DFT-r2SCAN run on HfPt2 (Cmcm) finished: D(EF) with spin-orbit interaction = 0.64 per eV per atom, cohesive energy with SOC = 6.52 eV/atom
r2SCAN+rVV10 run on a-Si-Te-Ge (36 at.% Te and 27 at.% Ge, balance Si) (remark: a learned potential made the glass) finished: density (d) = 4.492 g/cm^3, Young's modulus E = 42.859 GPa, average atomic coordination = 3.277, bond length (mean) = 2.504 Å, ΔEf = 0.103 eV/atom